First-principles data

According to r²SCAN+rVV10, triclinic C16H12NiO12(011) (P-1) (O termination above H and CH) has a site-projected magnetic moment of the outermost Ni atoms of 1.68 μ_B.
According to PBEsol+DMFT at 600 K with U = 6.4 eV and a fixed double counting, paramagnetic, orthorhombic Fe11MnB6 (Fmm2) (u: 6.4, double counting: fixed, bands: pbesol, kelvin: 600) has a DMFT gap in the paramagnetic phase of 0.0 eV, an effective mass enhancement from dynamical mean-field theory of 2.43, a DMFT-calculated electronic heat capacity coefficient per f.u. of 250.5 mJ/(mol K²), a max. long-lived local moment m_z (DMFT, PM phase) of 1.49 μ_B and a largest DMFT instantaneous local moment m_inst along the spin quantisation axis of 2.43 μ_B.
According to r²SCAN+rVV10, hexagonal Ba7I2Br12 (P-6) has a pressure derivative of the band gap of -40.3 meV/GPa, a calculated slope of E_g versus the natural logarithm of volume of 1.19 eV, a calculated V(∂E_g^dir/∂V) of 1.19 eV and an inverse volume compressibility of 29.5 GPa.
At the DFT-r2SCAN level, LiBaPd2Ge2 (P-3m1) shows a DOS at E_F of 0.42 per eV per atom.
According to RPBE, monoclinic Nb4TaS4 (Pm) has a RPBE-calculated hydrogen adsorption energy ΔE_H* of -0.94 eV.
At the r²SCAN+rVV10 level, orthorhombic Rb7O2I3 (Cmmm) shows an electron band mass of 0.35 mₑ.
According to DFT-r2SCAN, cubic Al12CuY4 (Im-3m) has a plasma energy ħω_p of 3.71 eV, a root-mean-square Fermi velocity of 5.84 ×10⁵ m/s and a product of electrical resistivity ρ and carrier mean free path λ of 22.1 ×10⁻¹⁶ Ω m².
At the DFT-r2SCAN level, orthorhombic ReHo2B6 (Pbam) shows an E_form of -0.72 eV atom⁻¹.
At the r²SCAN+rVV10 level, orthorhombic GaTeF (Pnnm) (300 K) shows a median mean free path (MFP) of heat-conducting phonons of 18 nm, a median phonon group velocity (heat-carrying modes) of 1.6 km s⁻¹ and a median phonon lifetime (heat-carrying modes) of 10 ps.
According to DFT-HSE06, monoclinic Er2LaTl3Te6 (C2/m) (remark: 4f levels left out) has a calculated minimum direct energy gap of 1.68 eV, a calculated band gap with SOC of 0.98 eV and a calculated SOC-corrected minimum direct gap of 1.48 eV.
According to DFT-r2SCAN, monoclinic IrNi (C2/m) has an elastic modulus c44 of 141 GPa, an elastic modulus c55 of 133 GPa, an elastic modulus c66 of 111 GPa, an elastic modulus c15 of 53.5 GPa, an elastic modulus c25 of -4.8 GPa and an elastic modulus c35 of -29.9 GPa.
According to DFT-r2SCAN, triclinic Pd13Sb2 (P-1) has a plasma energy ħω_p of 3.68 eV, a root-mean-square Fermi velocity of 3.85 ×10⁵ m/s, a product of electrical resistivity ρ and carrier mean free path λ of 15.2 ×10⁻¹⁶ Ω m², a smallest principal plasma frequency of 3.16 eV, a largest intraband plasma frequency of 4.09 eV and a product of bulk resistivity and mean free path (ρ_0λ) along the optimal axis of 12.6 ×10⁻¹⁶ Ω m².
According to G0W0+BSE, monoclinic Al2SeSCl2 (Pm) (+2.4% [010] uniaxial strain) has an E_b^exc of the direct-exciton ground state of 0.547 eV, an E_X (lowest bright state) of 5.329 eV, a spectral reflectance at 589 nm of 11.00 % and a refractive index at 589 nm of 1.992.
According to DFT-r2SCAN, orthorhombic RhInO3 (Pnma) has an electron effective mass m_n* (density of states) of 0.62 mₑ, a conduction band effective density of states N_c at 300 K of 1.2e+19 cm⁻³, a spacing of the two lowest CBs of 0.25 eV, an effective mass of holes of 2.4 mₑ, a m*_DOS,h of 2.7 mₑ and an effective density of states in the valence band at 300 K of 1.1e+20 cm⁻³.
At the DFT-r2SCAN level, rhombohedral Zr5CN4 (R-3m) shows a CIE 1976 lightness of 89, a CIE 1976 a* coordinate of -1, a CIELAB b* of 49 and a chroma C* of 49.
According to DFT-r2SCAN, orthorhombic Zn6Au5La3 (Immm) has a Zn 3d PDOS per atom integrated over occupied states of 10 and a centre of gravity of the occupied Zn 3d states with respect to the Fermi energy of -7.50 eV.
At the DFT-r2SCAN level, orthorhombic SnInY (Cmcm) shows a Fermi-level DOS projected onto Y 4d orbitals (per eV per Y atom) of 0.82, a Fermi-level DOS projected onto In 5s orbitals (per eV per In atom) of 0.050, a Fermi-level DOS projected onto In 5p orbitals (per eV per In atom) of 0.41, a Fermi-level DOS projected onto Sn 5s orbitals (per eV per Sn atom) of 0.034 and a Fermi-level DOS projected onto Sn 5p orbitals (per eV per Sn atom) of 0.23.
At the DFT-r2SCAN level, monoclinic Sc6SiP2Se3 (C2/m) shows a G-modulus of 61.0 GPa, a Young modulus of 149 GPa, a transverse contraction ratio of 0.22, a crystallographic density D_x of 4.14 g cm⁻³, an inverse volume compressibility of 89.8 GPa and a universal anisotropy index A^U of 0.35.
At the r²SCAN+U level, Cu2Cr2O7 (Fdd2) shows a crystallographic density D_x of 4.25 g cm⁻³.
According to SevenNet-l3i5 (machine-learned potential), triclinic Al2Be2Si2P5N (P1) (-3.6% [100] uniaxial strain) has an energy difference ΔE with respect to the unstrained lattice of 5.510 meV atom⁻¹ and a uniaxial stress (tension positive) of -3.014 GPa.
According to DFT-r2SCAN, tetragonal CuPt2Mg (P4/mmm) has an imaginary part of the dielectric constant due to interband transitions at 0.5 eV of 33, an imaginary part of the dielectric constant due to interband transitions at 0.75 eV of 34, an imaginary part of the dielectric constant due to interband transitions at 1 eV of 27, an imaginary part of the dielectric constant due to interband transitions at 1.25 eV of 23, an imaginary part of the dielectric constant due to interband transitions at 1.5 eV of 17 and an imaginary part of the dielectric constant due to interband transitions at 2 eV of 18.
At the DFT-PBEsol level, orthorhombic NiFeB2 (Amm2) shows an E_form of -0.38 eV atom⁻¹.
According to DFT-r2SCAN, tetragonal Ni2MoSi2 (P4/mbm) has an atomic volume of 11.8 Å³/atom.
At the derived from AMSET without the carriers' screening of phonons (r²SCAN's bands fitted to HSE06's, with spin-orbit coupling), and from the phonons' Boltzmann equation (r²SCAN+rVV10) level, beta-indium(II) selenide (P6_3/mmc) shows a peak n-type ZT at 600 K with the lattice thermal conductivity scaled from 300 K of 0.083.
At the r²SCAN+SOC level, a silicon atom occupying a bismuth lattice site in orthorhombic BiAuOS (Cmme) (sublattice concentration 1/8) (remark: doubtful: it includes the strain energy of another functional's geometry) shows a substitutional energy of -1.22 eV.
At the DFT-r2SCAN level, rhombohedral Zn2Ni3Ti2 (R-3m) shows a μ_0M of 0.083 T and a spin polarization at the Fermi level of 50 %.
According to rVV10, monoclinic FeMn2CrZr2 (C2/m) (remark: doubtful) has a magnetic moment per atom of 0.52 μB per atom.
At the DFT-r2SCAN level, trigonal BaTa2O6 (barium metatantalate) (P-31m) (300 K) shows a median phonon group velocity (heat-carrying modes, minimum-κ direction) of 1.3 km s⁻¹ and a median relaxation time of heat-carrying phonons along the lowest-κ direction of 8.4 ps.
At the DFT-r2SCAN level, beryllium hopping between interstitial positions in cubic GaSb (gallium(III) antimonide) (F-43m) (zinc-blende, +2 charge state) (remark: r2SCAN's barrier changed by +0.40 eV from the smaller supercell to the larger, so it may not be converged in the cell's size) shows a 3D migration barrier of 0.36 eV.
At the DFT-HSE06 level, a fluorine atom occupying an oxygen lattice site in orthorhombic Zn2SnO4 (dizinc stannate) (Cmmm) (4j site at (0, 0.28, 0.5)) shows a (+1/0) charge transition level above the VBM of 2.47 eV and a (+1/0) charge transition level below the CBM of 0.01 eV.
At the DFT-r2SCAN level, orthorhombic VTi2SbN (Cmcm) shows a titanium electric field gradient (V_zz) of 1.24 ×10²¹ V/m², a (V_xx − V_yy)/V_zz at the Ti site of 0.20, an abs(C_Q) for Ti of 7.43 MHz, a highest NQR transition frequency for Ti of 1.59 MHz, a vanadium electric field gradient (V_zz) of -4.87 ×10²¹ V/m² and a (V_xx − V_yy)/V_zz at the V site of 0.05.
According to HSE06 + spin-orbit coupling, electrons in GaTaO4 (Cmmm) has a S at carrier concentration 1e+18 cm⁻³ and T = 300 K of -456 μV/K, a S at carrier concentration 1e+19 cm⁻³ and T = 300 K of -262 μV/K, a S at carrier concentration 1e+20 cm⁻³ and T = 300 K of -101 μV/K and a S at carrier concentration 1e+21 cm⁻³ and T = 300 K of -34 μV/K.